Simulation summary

compound & space group & case & functional & remark & formation energy [eV] \\
\hline
PdAuAgIn intermetallic & P42/mmc & neutral Au on the In site (AuIn), 32-atom supercell, elemental reference states & r²SCAN & - & 0.4 \\
Au5Cu7 intermetallic & C2/m & neutral vacancy on the Cu sublattice (VCu) (site 4 of 4), 36-site supercell, μ_Au at the Au-rich limit & r²SCAN & - & 0.7 \\
Zr2In9 intermetallic & P-3 & neutral vacancy on the Zr sublattice (VZr), 33-site supercell, μ_In at the In-rich limit & r²SCAN & - & 0.0 \\
Cd1 In4 P4 Se1 & R3m & neutral vacancy on the Se sublattice (VSe), Se-rich & r²SCAN+rVV10 & - & 2.8 \\
ordered Si0.5Ge0.3Sn0.2 & Imm2 & neutral Si on the Ge site (SiGe) (site 3 of 3), 30-atom supercell, elemental reference states & GGA-PBEsol & - & 0.0 \\
ordered MoSe1.6Te0.4 & - & neutral vacancy on the Te sublattice (VTe) (site 2 of 2) in a sheet, 30-atom supercell, elemental reference states & GGA-PBEsol & - & 2.2 \\
hafnium molybdenum germanide (Hf5Mo5Ge6) & P321 & neutral Mo on the Hf site (MoHf) (8-fold site), 32-atom supercell, elemental reference states & PET-MAD-S 1.6 (machine-learned potential) & - & 1.1 \\
zirconium nitride (Zr4N3) & I4/mmm & neutral O in an interstitial position (O_i), 35-site supercell, μ_N at the N-rich limit & OFR2 & doubtful: it includes the strain energy of another functional's geometry & -5.2 \\
O7 Si2 Sr1 Ti1 & Cmcm & neutral vacancy on the O sublattice (VO), 4a position, fractional coordinates 0, 0, 0, oxygen-rich environment & r²SCAN & - & 5.2 \\
BaMgPt2Zn intermetallic & I-4m2 & neutral vacancy on the Zn sublattice (VZn), 25-atom supercell, elemental reference states & PET-MAD-S 1.6 (machine-learned potential) & - & 1.6 \\
orthorhombic SrGe2 & - & neutral vacancy on the Sr sublattice (VSr) (11-fold site), 24-site supercell, μ_Ge at the Ge-rich limit & r²SCAN+D3(BJ)-ATM & - & 2.6 \\
nickel silicide (Ni5Si3) & P63/mcm & neutral vacancy on the Ni sublattice (VNi) (5-fold site), 32-site supercell, μ_Ni at the Ni-rich limit & MACE-MPA-0 (machine-learned potential) & - & 0.9 \\
MgLa2Zn3Al4 intermetallic & P-4m2 & neutral Mg on the Al site (MgAl) (site 2 of 3), 30-atom supercell, elemental reference states & GGA-PBEsol & - & 0.5 \\
NbPt12Al3 intermetallic & P4/mmm & neutral vacancy on the Pt sublattice (VPt) (site 1 of 5), 32-atom supercell, elemental reference states & HSE & doubtful: it includes the strain energy of another functional's geometry & 2.1 \\
silver zinc indium telluride (AgZn2InTe4) & I-42m & neutral vacancy on the In sublattice (VIn), In-rich & r²SCAN+rVV10 & - & 3.0 \\
chromium manganese silicide (Cr5MnSi2) & P-4m2 & neutral vacancy on the Mn sublattice (VMn), 32-atom supercell, elemental reference states & HSE & doubtful: it includes the strain energy of another functional's geometry & 0.9 \\
orthorhombic CaNbO3 & - & neutral vacancy on the O sublattice (VO), lattice site 8d, (x, y, z) = (0.2, 0.54, 0.7), μ_O at the O-rich limit & r²SCAN & - & 5.9 \\
Ta4Al3 intermetallic & P6/mmm & neutral Ta on the Al site (TaAl), 28-site supercell, μ_Al at the Al-rich limit & PET-OMAD-S (machine-learned potential) & - & 1.5 \\
copper indium aluminum oxide (CuInAl4O8) & F-43m & neutral Cu on the In site (CuIn), 56-atom supercell, elemental reference states & WC & doubtful: it includes the strain energy of another functional's geometry & 1.4 \\
Sr2Zn3InAl4 intermetallic & P-4m2 & neutral vacancy on the Al sublattice (VAl) (site 1 of 3), 30-atom supercell, elemental reference states & MACE-MPA-0 (machine-learned potential) & - & 1.2 \\
Cu2Cr3AsS8 & R-3m & neutral H interstitial, 28-atom cell, from the pure elements & MACE-MPA-0 (machine-learned potential) & - & 0.4 \\
SnSi5C3Ge3 & Pmm2 & neutral Sn-on-Si antisite (site 4 of 5), 48-atom cell, from the pure elements & LDA & doubtful: it includes the strain energy of another functional's geometry & 0.5 \\
zirconium tantalum carbide (Zr3Ta5C8) & Cm & neutral vacancy on the Ta sublattice (VTa) (site 4 of 5), 48-atom supercell, elemental reference states & r²SCAN & - & 5.8 \\
CrAu3 intermetallic & I4/mmm & neutral Cr interstitial (Cr_i), 32-site supercell, μ_Cr at the Cr-rich limit & PET-OMat-S (machine-learned potential) & - & 3.1 \\